Simulation summary

r2SCAN+rVV10 gives La2AgTe4 (space group P21/m) a shortest Ag–Te distance of 2.69 angstrom and a shortest La–Te distance of 3.17 angstrom. DFT (r2SCAN) predicts that Ba6Zn6HfS14 (space group I4/mcm) has a shortest Zn–S distance of 2.29 angstrom, a shortest Hf–S distance of 2.46 angstrom and a shortest Ba–S distance of 3.14 angstrom. DFT (r2SCAN) gives Ag4AuBi (space group Pmma, No. 51) a shortest Ag–Au distance of 2.77 angstrom, a shortest Au–Bi distance of 2.85 angstrom and a nearest-neighbour Ag–Ag distance of 2.91 angstrom. r2SCAN+U predicts that K8Co3O8 (space group C2/m, No. 12) has a shortest Co–O distance of 1.71 angstrom and a shortest K–O distance of 2.64 angstrom. DFT (r2SCAN) predicts that Ca3(PO4)2 (space group R-3m) has a shortest P–O distance of 1.52 angstrom and a shortest Ca–O distance of 2.24 angstrom. DFT (r2SCAN) gives CaRhSn (space group Pnma, No. 62) a shortest Rh–Sn distance of 2.68 angstrom and a shortest Ca–Rh distance of 3.03 angstrom. DFT (r2SCAN) predicts that La2Y5Sc2 (space group P-1, No. 2) has a shortest La–Sc distance of 3.45 angstrom, a shortest Y–Sc distance of 3.49 angstrom and a nearest-neighbour Y–Y distance of 3.53 angstrom. DFT (r2SCAN) predicts that Nb5GaGe2 (space group I4/mcm, No. 140) has a nearest-neighbour Ge–Ge distance of 2.54 angstrom, a shortest Nb–Ge distance of 2.61 angstrom and a shortest Nb–Ga distance of 2.77 angstrom. DFT (r2SCAN) gives Y5Si2Se2 (space group Cmce, No. 64) a nearest-neighbour Si–Si distance of 2.73 angstrom, a shortest Y–Si distance of 2.94 angstrom and a shortest Y–Se distance of 2.95 angstrom. r2SCAN+rVV10 gives vacancy-ordered double perovskite Rb2TeBr6 (space group Fm-3m) a shortest Te–Br distance of 2.71 angstrom and a shortest Rb–Br distance of 3.78 angstrom. r2SCAN+rVV10 gives Ba2Mn2Sb2O (space group P63/mmc, No. 194) a shortest Mn–O distance of 1.97 angstrom, a shortest Ba–O distance of 2.72 angstrom, a shortest Mn–Sb distance of 2.81 angstrom and a shortest Ba–Sb distance of 3.54 angstrom. DFT (r2SCAN) gives Na3Y2ScS6 (space group C2/m, No. 12) a shortest Sc–S distance of 2.62 angstrom, a shortest Y–S distance of 2.73 angstrom and a shortest Na–S distance of 2.86 angstrom.